Task: estimate the HSE result for Li₂YScSeS₃ (Pm) (remark: doubtful: it includes the strain energy of another functional's geometry).
Answer: energy relative to the composition-weighted average of Li₂YScSe₄ and Li₂YScS₄ in their P2/m forms 1.863 meV per atom